DFT results

crystal, symmetry, functional, result
orthorhombic As3Pd5, #25, r2SCAN+rVV10, mass per unit volume 9.67 g/cm^3; energy relative to competing phases 57 meV per atom; atomization energy per atom 4.25 eV/atom; DOS at the Fermi level 0.52 per eV per atom
hexagonal AlC2Hf4Ru, #187, r²SCAN, mass per unit volume 11.40 g/cm^3; mean distance to the closest neighbouring atom 2.414 Å; length of lattice vector a 3.224 Å; avg. NN distance at the Hf site (3 neighbors) 2.274 Å